First-principles data

Calculations on Tutton salt Tl2Zn(SeO4)2·6H2O with r2SCAN yield a band gap pressure coefficient of -124 meV/GPa, a computed dE_g/d ln V of 3.25 eV, a computed direct-gap volume deformation potential a_V of 3.25 eV and an incompressibility K of 26.3 GPa.
Calculations on a vacant bismuth site in Bi2ScGaO6 in P2_1/c (Δμ at the growth limit of lowest defect ΔH_f) with r2SCAN with HSE06 band edges yield a ΔH_f (E_F = E_VBM + E_g/2) of -0.82 eV.
With HSE06, we obtain for a 2D sheet of chromium(III) oxide chloride a maximum spin magnetic moment on a single atom of 2.911 μB.
With r2SCAN, we obtain for YFe4As2 in P42/mnm an As 4p electron count per atom (filled states) of 4.0 and an E_F-referenced center of mass of the occupied As 4p partial DOS of -4.56 eV.